formula & space group & method & result \\
\hline
B3 Cr5 & I4/mcm, no. 140 & HSE06 & unit cell volume (Z = 4) 282.9 Å³ \\
O12 Sc4 Zr3 & P-1, no. 2 & r2SCAN+rVV10 & unit cell volume (Z = 2) 442.7 Å³; volume per atom 11.65 Å³ \\
F13 Hf2 Tl5 & P2/m, no. 10 & GGA-PBE & unit cell volume 438.2 Å³; number of formula units Z 1 \\
4H-SiC & - & optB88-vdW & unit cell volume 84.00 Å³; number of atoms in the cell 8; volume per atom 10.50 Å³ \\